Calculated properties

Calculations on manganese disilicide (#139) with SevenNet-0 (machine-learned potential) yield a unit cell volume of 68.82 Å³ and a number of formula units Z of 2.
With DFT (PBEsol), we obtain for CoAsP (#14) a unit-cell volume (12 atoms) of 166.0 Å³ and a volume per atom of 13.84 Å³.
With HSE03, we obtain for ordered Cs$_{0.5}$Li$_{2.5}$Bi (#156) a volume of the unit cell of 229.1 Å³ and a number of atoms in the cell of 8.
Calculations on TaMo$_{6}$ (#139) with r2SCAN meta-GGA yield a unit cell volume of 223.2 Å³ and a number of atoms in the cell of 14.